Simulation summary

TaS (P6₃/mmc); hybrid DFT (HSE06) (remark: without LO-TO splitting); highest phonon wavenumber at q = 0 (without LO–TO splitting) 393 cm^-1
Cd₂Li₂TlRbTe₄ (C222); DFT-PBEsol (remark: without LO-TO splitting); highest phonon wavenumber at q = 0 (without LO–TO splitting) 303 cm^-1
Cs3RbNa2As2 (P3m1), on the lattice of Cs3RbNa2P2; PET-OMAD-S (machine-learned potential) (remark: without LO-TO splitting); highest phonon wavenumber at q = 0 (without LO–TO splitting) 168 cm^-1
Ta3MoCo2 (Fmm2); PET-OMat-S (machine-learned potential) (remark: without LO-TO splitting); highest phonon wavenumber at q = 0 (without LO–TO splitting) 316 cm^-1
Ta2VRh (P4/mmm); optPBE-vdW (remark: without LO-TO splitting); highest phonon wavenumber at q = 0 (without LO–TO splitting) 274 cm^-1
Mo₂SSeTe₂ (Pm); optB88-vdW (remark: without LO-TO splitting); highest phonon wavenumber at q = 0 (without LO–TO splitting) 392 cm^-1
PtBaTeO₆ (P312); DFT (r2SCAN) (remark: without LO-TO splitting); highest phonon wavenumber at q = 0 (without LO–TO splitting) 668 cm^-1
GaZnAu₂Pb (P3m1); PET-MAD-S 1.6 (machine-learned potential) (remark: doubtful: it relaxed to a cell whose proportions differ from the given one's by over 8%; without LO-TO splitting); highest phonon wavenumber at q = 0 (without LO–TO splitting) 162 cm^-1
GaW₂ (I4/mcm); hybrid DFT (HSE06) (remark: without LO-TO splitting); highest phonon wavenumber at q = 0 (without LO–TO splitting) 345 cm^-1
AlTlSb2 (I-42d), on the lattice of AlTlBi2; DFT (r2SCAN) (remark: without LO-TO splitting); highest phonon wavenumber at q = 0 (without LO–TO splitting) 267 cm^-1
Hg₅Se₂Te₃ (I-4m2); PET-MAD-S 1.6 (machine-learned potential) (remark: without LO-TO splitting); highest phonon wavenumber at q = 0 (without LO–TO splitting) 146 cm^-1
Cu₄AlTa (F-43m); DFT (r2SCAN) (remark: without LO-TO splitting); highest phonon wavenumber at q = 0 (without LO–TO splitting) 373 cm^-1